Simulation summary

According to r²SCAN, Si_Ga or Si_In at the In0.5Ga0.5As/InP(001) interface (1.43×10¹⁴ per cm²) (remark: another sort of site lies lower) has an energy on the In site in the third InP atomic layer relative to the main interface site of 0.05 eV, a ΔE vs. main interface site (In site, InP atomic layer 1) of 0.00 eV, a substitutional impurity energy on the gallium site in the second atomic plane of In0.5Ga0.5As, referenced to the principal interface site of 0.11 eV, a site energy when replacing gallium in the interior of In0.5Ga0.5As, with the main interface site taken as zero of 0.08 eV and a site energy when replacing indium in the interior of In0.5Ga0.5As, with the main interface site taken as zero of -0.03 eV.